DFT results

formula & space group & case & measured & theory & remark & result \\
\hline
tetragonal Ba2In4Ga3Al & #115 & - & - & r2SCAN & - & σ_abs/V for a small spherical nanoparticle in water at λ = 400–700 nm 11 μm²/μm³; σ_abs/V for a small spherical nanoparticle in water at λ = 700–1350 nm 4.8 μm²/μm³ \\
orthorhombic Ti2Rh5Al & #55 & isolated Ag solute atom & - & r2SCAN & - & solution energy of Ag 0.65 eV; silver solution energy E_sol at saturation 0.65 eV; volume change per Ag solute atom 3.3 Å^3 \\
RaCuO2 & Cmcm & - & - & r2SCAN & - & density-of-states mass of conduction electrons 9.3 m0; effective density of states in the conduction band at 300 K 7.2e+20 cm⁻³; CB1–CB2 separation within the CBM spin channel 0.12 eV; hole mass 1.1 m0; mh* (DOS) 4.6 m0; effective valence band density of states (300 K) 2.5e+20 cm⁻³ \\
monoclinic BaInTaO5 & #15 & conduction-band electrons & - & HSE06+SOC & - & absolute Seebeck coefficient S(T = 900 K) at doping level N = 1e+18 cm⁻³ -546 μV/K; absolute Seebeck coefficient S(T = 900 K) at doping level N = 1e+19 cm⁻³ -349 μV/K; absolute Seebeck coefficient S(T = 900 K) at doping level N = 1e+20 cm⁻³ -167 μV/K \\
CaYAu4 & Amm2 & - & - & r2SCAN & - & mean Ca Bader volume 12.6 Å^3; mean Y Bader volume 14.6 Å^3; mean Au Bader volume 25.4 Å^3 \\
monoclinic KNaLi2Be4P4 & #12 & - & - & r2SCAN & - & volume per atom 16 A^3/atom \\
rhombohedral CsPrS2 & #166 & - & - & r²SCAN+rVV10 & - & m* of holes parallel to the (001) plane 0.78 m0; mh* (∥ c) 3.7 m0 \\
amorphous As37Te35Se28 & - & - & - & r²SCAN with HSE06's shift & a learned potential made the glass & n (λ = 1550 nm) 3.640 \\
triclinic BaSiTe3 & #2 & - & - & r²SCAN+rVV10 & without LO-TO splitting & highest phonon wavenumber at q = 0 (without LO–TO splitting) 385 cm^-1 \\
monoclinic TlZnAsO4 & #4 & - & - & r2SCAN & - & static dielectric constant κ 13 \\
Hf4FePd & P4/mcc & - & - & r2SCAN & - & Hf 5d partial density of states at the Fermi level per eV per Hf atom 1.07; Fe 3d partial density of states at the Fermi level per eV per Fe atom 0.88; Pd 4d partial density of states at the Fermi level per eV per Pd atom 0.26 \\
α-quartz SiO2 & P3221 & Ga on Si's site next to S on O's site & - & HSE06 & Ga_Si–S_O(+3) has rearranged away from the named sites; Ga_Si–S_O(+3) may not be converged; shallow levels aren't counted & highest stable charge state 3 e \\
orthorhombic Mn2NiPdAl4 & #47 & - & - & PBEsol & - & volume per atom 13 A^3/atom \\
monoclinic HoY2Ag3S6 & #12 & - & - & r²SCAN+rVV10 & - & electron effective mass m* 1.20 m0 \\
hilgardite-1A (Ca2B5O9Cl·H2O) & #1 & - & density 2.71 g/cm³ (hilgardite, triclinic, single crystal) & r2SCAN & - & hull distance 0.0 meV atom⁻¹; cohesive energy (E_coh) 6.05 eV per atom; ρ 2.68 g/cm^3 \\
beta-stannous selenide & #63 & point defect H_i & - & the study of a defect (r²SCAN+rVV10, against HSE06's band edges) & - & formation energy of the defect with the Fermi level at mid-gap, under growth conditions that favour it 1.66 eV \\
Au2S & Pn-3m & at 4 GPa & - & HSE06 & - & computed band gap 2.8 eV \\
P4/nmm PrOI(001) on R-3m RbHoS2(0001) & - & - & - & r²SCAN+rVV10 with HSE06 band edges & 4f levels left out & barrier height for holes going from PrOI to RbHoS2 -3.74 eV; barrier height for electrons going from RbHoS2 to PrOI -2.58 eV \\
CrN2 & P-6m2 & - & - & r2SCAN & - & refractive index for light polarized perpendicular to the c axis 4.562; refractive index nc (E ∥ c) 4.520 \\
orthorhombic Mn2CoSn & #44 & for T = 300 K & - & r2SCAN & - & phonon frequency at which cumulative κ_lat reaches 50% of the total 74 cm^-1; phonon frequency at which cumulative κ_lat reaches 90% of the total 154 cm^-1 \\
monoclinic KRbLaYTeS3 & #6 & - & - & PBEsol & - & enthalpy of formation -1.8 eV per atom \\
La2TiO5 & Pnma & (010) surface & - & r²SCAN+U & - & γ_surf 0.9 J m⁻² \\
BaO2H2 (10-1)/PbI2 (0001) [4H polytype] heterojunction & - & - & - & r²SCAN+rVV10 with HSE06 band edges & - & barrier height for holes going from BaO2H2 to PbI2 -1.33 eV; barrier height for electrons going from PbI2 to BaO2H2 2.95 eV \\
LaPtCuGe2 & P4/nmm & - & - & r2SCAN & - & perceptual lightness L* 74; redness (a*) 0.00; CIELAB b* (+ yellow, − blue) 6; C*ab 6 \\